First-principles data

cristobalite-like GeSe<sub>2</sub> in I-42d, No. 122 by DFT-LDA (remark: doubtful: it relaxed to a cell whose proportions differ from the given one's by over 8%) => cell volume V 300.8 Å³, number of atoms in the cell 12, volume per atom 25.06 Å³
ZnGeN<sub>2</sub> in P3m1, No. 156 by PBE+D3(BJ) => cell volume V (Z = 1) 46.80 Å³, volume per atom 11.70 Å³
Li2InGaSe4 in I-42m by r²SCAN+SOC => cell volume V 392.5 Å³, number of atoms in the cell 16, volume per atom 24.53 Å³
cadmium gallium oxide CdGa<sub>2</sub>O<sub>4</sub> in P-42m, No. 111 by mBEEF => cell volume V 101.4 Å³, number of atoms in the cell 7
sodium lanthanum hafnium oxide NaLaHf<sub>2</sub>O<sub>6</sub> in P4/mmm, No. 123 by LAK => cell volume V 137.8 Å³, number of formula units Z 1, volume per atom 13.78 Å³
tungsten tin sulfide WSnS<sub>4</sub> in P3m1, No. 156 by DFT-LDA => cell volume V 114.5 Å³, number of atoms in the cell 6
copper telluride Cu<sub>2</sub>Te in C2/m, No. 12 by DFT (r2SCAN) => cell volume V (Z = 4) 236.9 Å³
C18H16N2O4 in P-1 by r²SCAN+D3(BJ) => cell volume V 369.7 Å³, number of formula units Z 1, volume per atom 9.243 Å³
lithium tantalum oxide LiTaO<sub>2</sub> in P6<sub>3</sub>/mmc, No. 194 by DFT (r2SCAN) => cell volume V 75.84 Å³, number of formula units Z 2
Pd-Co compound PdCo<sub>3</sub> in Cmmm, No. 65 by EAM (force field) => cell volume V 98.29 Å³, number of atoms in the cell 8
LaAgP4O12 in P21/c by DFT (r2SCAN) => cell volume V 977.0 Å³, number of formula units Z 4, volume per atom 13.57 Å³
cobalt boride Co<sub>2</sub>B in I4/mcm, No. 140 by DFT (PBE) (remark: doubtful) => cell volume V 105.1 Å³, number of formula units Z 4, volume per atom 8.757 Å³
tetragonal perovskite RuSrO<sub>3</sub> in I4/mcm, No. 140 by SevenNet-l3i5 (machine-learned potential) => cell volume V (Z = 4) 251.3 Å³
ScMo2Al4 in I4/mmm by DFT (r2SCAN) => cell volume V 230.9 Å³, number of atoms in the cell 14, volume per atom 16.50 Å³
EuIrIn in Pnma by PBE+U => cell volume V 283.8 Å³, number of atoms in the cell 12
TaV3P4 in Cm by SevenNet-l3i5 (machine-learned potential) => cell volume V (16 atoms) 228.3 Å³
ZnMgGeO<sub>4</sub> in Imma, No. 74 by rigid-ion Morse (force field) => cell volume V 285.7 Å³, number of formula units Z 4, volume per atom 10.20 Å³
AlSb in P42/mnm by DFT (r2SCAN) => cell volume V 247.8 Å³, number of formula units Z 4, volume per atom 30.98 Å³
W-Al compound WAl in P4/nmm, No. 129 by DFT (r2SCAN) => cell volume V (Z = 2) 61.36 Å³
HfRb<sub>2</sub>Br<sub>4</sub>I<sub>2</sub> in C2/m, No. 12 by DFT (PBEsol) => cell volume V 654.6 Å³, number of atoms in the cell 18, volume per atom 36.37 Å³
RbKPb2Bi2 in P3m1 by DFT (PBEsol) => cell volume V (6 atoms) 241.0 Å³
cubic perovskite TiBaO<sub>3</sub> by DFT-LDA => cell volume V (Z = 1) 61.82 Å³
strontium tin selenide SrSnSe<sub>2</sub> in Cm, No. 8 by PET-OMAD-S (machine-learned potential) => cell volume V 227.5 Å³, number of atoms in the cell 8
cesium gold selenide CsAuSe<sub>2</sub> in P4/mbm, No. 127 by hybrid DFT (HSE06) => cell volume V (8 atoms) 268.0 Å³, volume per atom 33.50 Å³
AlInPAs in P-4m2, No. 115 by DFT (PBE) => cell volume V 198.9 Å³, number of formula units Z 2
Ca<sub>4</sub>P<sub>2</sub>Se in Fd-3m, No. 227 by r²SCAN+rVV10 => cell volume V 1729 Å³, number of formula units Z 8, volume per atom 30.88 Å³
Ga6AlN2P5 in Cm by PET-OMat-S (machine-learned potential) => cell volume V (28 atoms) 499.3 Å³
RhCu4Al5 in C2/m by HISS => cell volume V (20 atoms) 279.9 Å³
potassium silver magnesium telluride KAgMgTe<sub>2</sub> in I-4m2, No. 119 by r²SCAN+rVV10 => cell volume V (Z = 2) 302.5 Å³, volume per atom 30.25 Å³
CuNiSe2 in P3m1 by DFT (r2SCAN) => cell volume V (12 atoms) 219.9 Å³, volume per atom 18.33 Å³
MnPt2AsF3 in Imma by r²SCAN+rVV10 => cell volume V 465.4 Å³, number of atoms in the cell 28
Li2FeTiO4 in Cm by DFT (r2SCAN) => cell volume V (Z = 2) 142.1 Å³